According to r2SCAN, ScB [No. 141] has a magnetic moment of 0.00 μB per formula unit.
At the B3LYP level, schafarzikite (FeSb2O4) (remark: in its own antiferromagnetic order) shows a magnetic moment of 0.00 μB per formula unit.
At the PBEsol level, MnAgIn2Te4 [No. 121] (remark: another spin order may be lower) shows a magnetic moment of 4.15 μB per formula unit.
According to r2SCAN, Sc4CoPd2Zn [R-3m] has a magnetic moment of 0.00 μB per formula unit.
According to r2SCAN, PuCl3 [P63/m] has a magnetic moment of 5.0 μB per formula unit.
According to r2SCAN, NaNi2 [Fd-3m] (remark: doubtful; another spin order may be lower) has a magnetic moment of 1.26 μB per formula unit.
According to r2SCAN, HgCd3Nb4O14 [No. 5] has a magnetic moment of 0.00 μB per formula unit.
At the r2SCAN+rVV10 level, NaTlCe2Te4 [P2/m] shows a magnetic moment of 2.0 μB per formula unit.
At the r2SCAN+rVV10 level, SnGeBr8 [F-43m] shows a magnetic moment of 0.00 μB per formula unit.
At the r2SCAN+rVV10 level, HfSe3 [No. 11] shows a magnetic moment of 0.00 μB per formula unit.
At the PBEsol level, Pd3Pb [No. 221] shows a magnetic moment of 0.00 μB per formula unit.
According to r2SCAN, Ti3MoN4 [No. 221] has a magnetic moment of 0.00 μB per formula unit.